Calculated properties

| formula | symmetry | case | functional | third- to second-order force ratio F3/F2 in percent at classical thermal displacements | percent of heat-carrying phonon scattering due to four-phonon processes | Wigner coherence term as a percentage of total κL |
|---|---|---|---|---|---|---|
| K2BeO2 | P21/c | at 300 K | r²SCAN | 19 | 25 | 44 |